MnIrSn in F-43m by LAK -> unit cell volume (12 atoms) 243.1 Å³
K2NaCrH6 in Fm-3m by MACE-MPA-0+D3(BJ) (machine-learned potential) -> unit cell volume 519.7 Å³, number of atoms in the cell 40
KAl2PS6 in I422 by DFT-r2SCAN -> conventional cell volume (40 atoms) 1100 Å³
CsAsN2 in Fd-3m by N12-SX -> volume of the conventional unit cell (32 atoms) 540.1 Å³